Computed values

When B2 ruthenium monosilicide is calculated with LDA, the unit cell volume is 24.29 Å³, the number of atoms in the cell is 2 and the volume per atom is 12.15 Å³.